Calculated properties

When Al9La11Zn4 (#65) is calculated with r²SCAN, the volume is 26.2 Å³/atom.
We ran HSE06 on Al on Zn's site in CuZn2AlS4 (I-42m) (remark: further charges may be stable) and found that its transition level above valence band (+1/-1) is 2.98 eV and its transition level below conduction band (+1/-1) is 0.10 eV.
We ran r2SCAN+D3(BJ) on SiGeCl4 (Pmn21) (+2% biaxial strain in the (100) plane) and found that its lowest optical phonon at the zone centre (negative if imaginary) is 10.67 cm⁻¹.
We ran BEEF-vdW on BaHfP2O8 (P-3m1) and found that its volume is 15.5 Å³/atom.
When Co3Fe (#10) is calculated with r²SCAN, the site moments (Fe) is 2.97 μB.
We ran r²SCAN on EuMo2O8Tl (#126) and found that its energy above hull is 0.0 meV/atom, its cohesive energy is 5.48 eV/atom, its density is 6.04 g/cm³ and its formation energy with spin-orbit coupling is -2.283 eV/atom.
When Ba2Fe10NiO22Sn2 (#164) (at 300 K) is calculated with r2SCAN+U, the frequency below which heat is carried in 100 nm grains (50%) is 72 cm-1 and the frequency below which heat is carried in 100 nm grains (90%) is 264 cm-1.
When SSb4Te5 (#8) is calculated with HSE06 with spin-orbit coupling, the excess of the least direct gap over the band gap by HSE06 with spin-orbit coupling is 0.00 eV and the narrowing of HSE06's band gap by spin-orbit coupling is 0.27 eV.
We ran r²SCAN on Ag2Al3Y (#191) and found that its plasma frequency is 4.38 eV, its rms Fermi velocity is 7.72 ×10⁵ m/s, its resistivity times mean free path is 20.3 ×10⁻¹⁶ Ω m², its lowest plasma frequency is 4.14 eV, its highest plasma frequency is 4.50 eV and its resistivity times mean free path along best axis is 18.4 ×10⁻¹⁶ Ω m².
When Cs2O2Zn (#14) is calculated with r2SCAN shifted to the HSE06 gap, the refractive index at 589 nm (along b) is 1.86, the refractive index at 589 nm (at 45° from c) is 1.86 and the refractive index at 589 nm (at 18° from a) is 1.89.
We ran r2SCAN + spin-orbit coupling on electron carriers in O5SeW (#9) and found that its highest power factor over relaxation time (300 K) is 26 ×10¹⁰ W/(m K² s), its highest power factor over relaxation time (600 K) is 39 ×10¹⁰ W/(m K² s) and its highest power factor over relaxation time (900 K) is 45 ×10¹⁰ W/(m K² s).
We ran r²SCAN on indium sesquitelluride (10-11) (#167) (9.2 Å film) and found that its surface energy is 0.00 J/m2.
We ran r2SCAN+rVV10 on C12H12BIN8Pb (#2) and found that its electron effective mass is 4.10 m_e.
When AgCa4Mg (#123) is calculated with r²SCAN, the plasma frequency is 4.51 eV, the rms Fermi velocity is 5.36 ×10⁵ m/s, the resistivity times mean free path is 15.0 ×10⁻¹⁶ Ω m², the lowest plasma frequency is 4.30 eV, the highest plasma frequency is 4.62 eV and the resistivity times mean free path along best axis is 14.1 ×10⁻¹⁶ Ω m².
When ITZO glass (Zn:In:Sn = 63:26:11) is calculated with r2SCAN+rVV10 (remark: a learned potential made the glass), the density is 6.20 g/cm³.
When CoPTa4 (#97) is calculated with r²SCAN, the colour CIELAB (L*) is 77, the colour CIELAB (a*) is 2, the colour CIELAB (b*) is 1 and the colour CIELAB (C*) is 2.
When NiPdSn2 (#164) is calculated with r²SCAN, the shear modulus is 44 GPa and the Young's modulus is 117 GPa.
When C7Ge8Si (#156) is calculated with rev-vdW-DF2, the volume is 13.8 Å³/atom.
When Au2ScZn2 (#11) is calculated with r²SCAN, the nearest neighbours (Zn–Zn) is 2.68 Å, the nearest neighbours (Au–Zn) is 2.72 Å and the nearest neighbours (Sc–Au) is 2.74 Å.
When electrons in Li6WN4 (P42/nmc) is calculated with r2SCAN + spin-orbit coupling, the highest power factor over relaxation time (300 K) is 11 ×10¹⁰ W/(m K² s), the highest power factor over relaxation time (600 K) is 29 ×10¹⁰ W/(m K² s) and the highest power factor over relaxation time (900 K) is 38 ×10¹⁰ W/(m K² s).
When a hole trapped by its own lattice distortion in InScSe2 (#160) is calculated with r2SCAN+rVV10 (remark: no self-trapped carrier was found), the trapping energy is 0.00 eV.
We ran r2SCAN+SOC on a neutral gallium vacancy (V_Ga) (next to 3 Ga, 3 Hf and 8 Pd) in Ga2HfPd3 (#164) (36-atom cell, from the pure elements) and found that its formation energy is 1.19 eV.
When Mn6CoNi (P-6m2) (1 + 1 superlattice) is calculated with MEAM (force field), the volume is 12.0 Å³/atom.
When a vanadium-for-titanium substitution in InOSc2Ti (#123) (1 in 6) is calculated with PBEsol, the substitution energy is 0.84 eV.
We ran r²SCAN on AlHfPd14 (#123) and found that its mean interband ε2 from 800 to 2500 nm is 46.
When Pb2STe4Zn3 (#160) is calculated with r²SCAN, the density is 5.881 g/cm³, the mean distance to the nearest neighbour is 2.671 Å, the lattice constant a is 4.255 Å, the lattice constant c is 62.29 Å and the mean distance from the Pb site to its 4 nearest neighbours is 3.156 Å.
We ran r2SCAN+rVV10 shifted to the HSE06 gap on K2HgSnSe4 (I-42m) and found that its calculated onset above band gap is 0.06 eV, its onset of direct absorption at 10 per μm is 2.86 eV, its direct absorption at 589 nm is 0.00 per μm and its efficiency of an ideal solar cell 0.5 μm thick by direct absorption is 11.9 %.
We ran r²SCAN on an yttrium-for-hafnium substitution (Y_Hf) in HfO2 glass (mean over sites, Fermi level at the valence band's top, against hcp Y and hcp Hf) (remark: the same calculation in HSE06 failed its lab check; a learned potential made the glass) and found that its formation energy (charge 0) is 2.22 eV and its formation energy (charge -1) is 2.49 eV.
We ran r2SCAN+SOC on As4CaLa2Pd4Sr (#12) (remark: doubtful: it includes the strain energy of another functional's geometry) and found that its formation energy is -1.25 eV/atom.
We ran r²SCAN on Np2S5Sr (#14) and found that its magnetic moment is 0.75 μB/atom.
We ran vdW-DF2 on Ge2IrPt (#26) and found that its volume is 18.5 Å³/atom.
When ThBi2 (P4/nmm) is calculated with r2SCAN+rVV10, the formation energy is -0.69 eV/atom.